Calculated properties

Q: What does N12 give for hexagonal Sc6RhP2 (scandium rhodium phosphide) [P-62m]?
A: The cell volume is 163.3 Å³ and the number of atoms in the cell is 9.

Task: estimate the LDA result for cubic MgHg3Te4 (magnesium mercury telluride) [P-43m].
Answer: unit cell volume 266.7 Å³ and number of formula units Z 1

Q: What does r2SCAN+D3(BJ) give for HfNb3C4 [Cmmm]?
A: The cell volume (16 atoms) is 182.5 Å³.

Task: estimate the r2SCAN result for cubic intermetallic KThPt4 [F-43m].
Answer: unit cell volume (24 atoms) 464.9 Å³ and volume per atom 19.37 Å³

Q: What does r2SCAN give for tetragonal PtCrO4 (platinum chromium oxide) [I4_1md]?
A: The volume of the conventional unit cell (Z = 4) is 244.3 Å³ and the volume per atom is 10.18 Å³.

Task: estimate the HSE06 result for hexagonal Zr2AuC (zirconium gold carbide) [P6_3/mmc].
Answer: cell volume 135.1 Å³ and number of atoms in the cell 8

Task: estimate the PET-OMat-S (machine-learned potential) result for orthorhombic LiCuZrS3 (lithium copper zirconium sulfide) [Cmcm].
Answer: volume of the conventional unit cell 436.3 Å³ and number of formula units Z 4

Task: estimate the PET-OMAD-S (machine-learned potential) result for orthorhombic intermetallic TiNbMo5 [Fmm2].
Answer: unit cell volume (Z = 4) 439.4 Å³

Q: What does r2SCAN-L give for tetragonal Al3N2As [I-4m2]?
A: The volume of the conventional unit cell is 163.6 Å³ and the number of atoms in the cell is 12.

Task: estimate the r2SCAN result for KPrTiO4 [P-421m].
Answer: unit cell volume (28 atoms) 392.3 Å³

Task: estimate the PBE+D3 result for magnesite (MgCO3) [R-3c].
Answer: conventional cell volume (hexagonal axes, 30 atoms) 285.0 Å³

Q: What does r2SCAN give for rhombohedral MgGeS3O12 [R3c]?
A: The unit-cell volume (hexagonal axes) is 1302 Å³, the number of formula units Z is 6 and the volume per atom is 12.76 Å³.

Task: estimate the OFR2 result for orthorhombic Ag4InSnSb2 (silver indium tin antimonide) [Pmm2].
Answer: conventional cell volume 176.3 Å³, number of atoms in the cell 8 and volume per atom 22.03 Å³

Q: What does HSE06 give for orthorhombic lithium cyanide [Pnma]?
A: The volume of the conventional unit cell is 215.2 Å³, the number of formula units Z is 4 and the volume per atom is 17.94 Å³.

Task: estimate the SevenNet-0 (machine-learned potential) result for orthorhombic ordered Ba0.5Sr0.5ZrO3 [Pmm2].
Answer: conventional cell volume (10 atoms) 151.3 Å³

Q: What does r2SCAN give for tetragonal Cd2GeTe4 [I-42m]?
A: The cell volume (14 atoms) is 497.6 Å³.